Al2Sr3P4 (#15) / r²SCAN / V_zz(Al): 0.47 ×10²¹ V/m² / aluminum electric field gradient (EFG) asymmetry parameter: 0.61 / magnitude of the Al quadrupole coupling constant: 1.65 MHz / highest pure quadrupole resonance frequency of aluminum: 0.465 MHz
AlCoV6 (#200) / r²SCAN / V_zz(V): 3.47 ×10²¹ V/m² / vanadium electric field gradient (EFG) asymmetry parameter: 0.46 / magnitude of the V quadrupole coupling constant: 4.36 MHz / highest pure quadrupole resonance frequency of vanadium: 0.915 MHz / V_zz(Co): 0.00 ×10²¹ V/m² / V_zz(Al): 0.00 ×10²¹ V/m²
VCs2Br4Cl2 (#69) / r2SCAN+U+rVV10 / V_zz(Cs): -2.05 ×10²¹ V/m² / cesium electric field gradient (EFG) asymmetry parameter: 0.41 / magnitude of the Cs quadrupole coupling constant: 0.170 MHz / highest pure quadrupole resonance frequency of cesium: 0.036 MHz / V_zz(V): 8.68 ×10²¹ V/m² / vanadium electric field gradient (EFG) asymmetry parameter: 0.17
Sr2Ag2Au4Al (I4/mmm) / r²SCAN / V_zz(Sr): -1.04 ×10²¹ V/m² / strontium electric field gradient (EFG) asymmetry parameter: 0.00 / magnitude of the Sr quadrupole coupling constant: 7.64 MHz / highest pure quadrupole resonance frequency of strontium: 1.27 MHz / V_zz(Ag): -4.83 ×10²¹ V/m² / silver electric field gradient (EFG) asymmetry parameter: 0.00
FeTiWO6 (P42nm) / r2SCAN+U / V_zz(W): -2.58 ×10²¹ V/m² / tungsten electric field gradient (EFG) asymmetry parameter: 0.97
Fe9Ta2Sc (#166) / r²SCAN / V_zz(Sc): 2.60 ×10²¹ V/m² / scandium electric field gradient (EFG) asymmetry parameter: 0.00 / magnitude of the Sc quadrupole coupling constant: 13.9 MHz / highest pure quadrupole resonance frequency of scandium: 2.97 MHz / V_zz(Ta): 6.74 ×10²¹ V/m² / tantalum electric field gradient (EFG) asymmetry parameter: 0.00
Ga5ZnIr6 (#65) / r²SCAN / V_zz(Zn): 0.13 ×10²¹ V/m² / zinc electric field gradient (EFG) asymmetry parameter: 0.28 / magnitude of the Zn quadrupole coupling constant: 0.374 MHz / highest pure quadrupole resonance frequency of zinc: 0.110 MHz
C7H15ClN2O (P21) / r2SCAN+rVV10 / V_zz(O): -16.3 ×10²¹ V/m² / oxygen electric field gradient (EFG) asymmetry parameter: 0.97 / magnitude of the O quadrupole coupling constant: 10.1 MHz / highest pure quadrupole resonance frequency of oxygen: 2.68 MHz / V_zz(Cl): 2.18 ×10²¹ V/m² / chlorine electric field gradient (EFG) asymmetry parameter: 0.44
InCu2Se2S (#9) / r²SCAN / V_zz(In): -3.67 ×10²¹ V/m² / indium electric field gradient (EFG) asymmetry parameter: 0.95 / magnitude of the In quadrupole coupling constant: 68.5 MHz / highest pure quadrupole resonance frequency of indium: 10.5 MHz / V_zz(S): -4.93 ×10²¹ V/m² / sulfur electric field gradient (EFG) asymmetry parameter: 0.64
Mg4Ag3F12 (#204) / r²SCAN / V_zz(Ag): 1.39 ×10²¹ V/m² / silver electric field gradient (EFG) asymmetry parameter: 0.14 / V_zz(Mg): 0.26 ×10²¹ V/m² / magnesium electric field gradient (EFG) asymmetry parameter: 0.00 / magnitude of the Mg quadrupole coupling constant: 1.25 MHz / highest pure quadrupole resonance frequency of magnesium: 0.376 MHz
AuAg2Pd6 (#69) / r²SCAN / V_zz(Ag): -0.75 ×10²¹ V/m² / silver electric field gradient (EFG) asymmetry parameter: 0.24
ZnCdCsF6 (#74) / r²SCAN / V_zz(Cs): -1.46 ×10²¹ V/m² / cesium electric field gradient (EFG) asymmetry parameter: 0.62 / magnitude of the Cs quadrupole coupling constant: 0.121 MHz / highest pure quadrupole resonance frequency of cesium: 0.025 MHz / V_zz(Cd): 4.86 ×10²¹ V/m² / cadmium electric field gradient (EFG) asymmetry parameter: 0.09